Calculated properties

crystal & space group & method & magnetic moment per formula unit [μB] \\
\hline
francium protactinium fluoride (Fr2PaF6) & P-3m1, no. 164 & r²SCAN & 1.00 \\